{"compound": "monoclinic RbNi₂CoO₆", "space_group": "C2/m, #12", "system": "temperature: 300", "method": "r²SCAN+U", "κ_ph ∥ c (300 K, BTE, r2SCAN with Hubbard U) [W/m-K]": 5.76}
{"compound": "orthorhombic potassium cuprate(III) (KCuO₂)", "space_group": "Cmcm, #63", "system": "temperature: 300", "method": "r²SCAN+U", "κ_ph ∥ c (300 K, BTE, r2SCAN with Hubbard U) [W/m-K]": 13.32}
{"compound": "K2Ti4O9", "space_group": "C2/c", "system": "temperature: 300", "method": "r²SCAN+U", "κ_ph ∥ c (300 K, BTE, r2SCAN with Hubbard U) [W/m-K]": 1.80}